DFT results

HfCoRhPt [Pmmm] by r2SCAN → net moment per formula unit 1.71 μB
barium monoferrite (BaFe2S4) [I4/m] by HSE06 → net magnetic moment per formula unit 0.00 μB